Calculated properties

| crystal | symmetry | system | method | result |
|---|---|---|---|---|
| Y2Pt4In3Si | P-4m2, #115 | - | r²SCAN | Y-site Vzz 6.98 ×10²¹ V/m²; EFG asymmetry parameter η at the Y site 0.19; EFG asymmetry parameter η at the Si site 0.00 |
| Rb2LaNpS4 | P2/m, #10 | - | r2SCAN+rVV10 | energy above the convex hull 1 meV/atom; cohesive energy (E_coh) 4.94 eV per atom; density ρ 4.74 g/cm^3; spin-orbit-corrected formation energy per atom -2.009 eV per atom |
| C17H15N3O4S | P-1, #2 | - | r2SCAN+rVV10 shifted to the HSE06 gap | index of refraction at 589 nm along a principal axis tilted 17° from a 1.73; refractive index (589 nm, 54° from c) 1.88; refractive index (589 nm, 41° from c) 2.24 |
| Ni3Rh4 | Immm, #71 | - | r²SCAN | partial DOS of Ni 3d states at EF per eV and Ni atom 0.88; partial DOS of Rh 4d states at EF per eV and Rh atom 1.20 |
| NaBaSeF | P4/nmm | - | r²SCAN | effective mass of electrons 0.35 m0 |
| Ca3EuN2I2 | P3m1, #156 | - | r²SCAN | in-plane (ab) electron effective mass 0.69 m0; c-axis electron effective mass 29 m0 |
| Ag3PO4 | P-3m1 | +1% uniaxial strain along [11-20], other dimensions held | HSE | lowest ω_opt(Γ) (< 0 if imaginary) 24.93 cm^-1 |
| Sc7Mg5 | Cm | - | r²SCAN | slope of ln(magnetic moment) vs. ln(volume) 0.30; modulus of hydrostatic compression 48.5 GPa |
| AuHfN | Pmmn, #59 | - | r²SCAN | position of the reflectivity dip 420 nm; minimum reflectance of the dip 31 % |
| Ag3CoF6 | R-3m, #166 | - | r²SCAN | heat of formation -1.59 eV per atom |
| Ba2AuTe2F2 | P-4m2, #115 | neutral F-site vacancy (V(F)) (site 1 of 2), relative to the pure elements, supercell of 28 atoms | GGA-PBEsol | E_f 4.36 eV |
| C3H9NOSi | P21/c, #14 | - | r2SCAN+rVV10 | mean Bader basin volume V_Bader of N 14.3 Å³; mean Bader basin volume V_Bader of H 8.6 Å³; mean Bader basin volume V_Bader of Si 5.0 Å³; mean Bader basin volume V_Bader of C 9.4 Å³; mean Bader basin volume V_Bader of O 14.1 Å³ |